Simulation summary

r²SCAN+D3(BJ)-ATM run on RuPt (space group P4/nmm) finished: volume of the conventional unit cell = 57.23 Å³, number of formula units Z = 2
HSEsol run on V3CrC4 (space group P4/mmm) finished: volume of the conventional unit cell (8 atoms) = 66.96 Å³
r2SCAN run on ThPO (space group P-3m1) finished: volume of the conventional unit cell = 125.4 Å³, number of atoms in the cell = 6, volume per atom = 20.90 Å³
MACE-MPA-0 (machine-learned potential) run on Ca2AuGa3 (space group Cm) finished: volume of the conventional unit cell = 262.8 Å³, number of formula units Z = 2
r²SCAN+rVV10 run on BaMgTe2 (space group I4/mcm) finished: volume of the conventional unit cell (16 atoms) = 527.2 Å³
rVV10 run on 1T-niobium diselenide (space group P-3m1) finished: volume of the conventional unit cell = 68.06 Å³, number of formula units Z = 1
vdW-DF3-opt1 run on rock-salt thallium(I) bromide finished: volume of the conventional unit cell (8 atoms) = 283.1 Å³
r²SCAN0 run on Lu2ZrO5 (space group Cmc21) finished: volume of the conventional unit cell (Z = 4) = 474.2 Å³
HSE06 run on LaY3Hf3 (space group Amm2) finished: volume of the conventional unit cell (Z = 4) = 807.5 Å³
PBEsol run on brannerite-type ZnV2O6 (space group C2/m) finished: volume of the conventional unit cell = 196.5 Å³, number of formula units Z = 2
rVV10 run on SICl (space group P1) (remark: doubtful: it relaxed to a cell whose proportions differ from the given one's by over 8%) finished: volume of the conventional unit cell = 201.6 Å³, number of formula units Z = 2
r2SCAN run on LaEuH5 (space group I41md) finished: volume of the conventional unit cell (Z = 4) = 348.0 Å³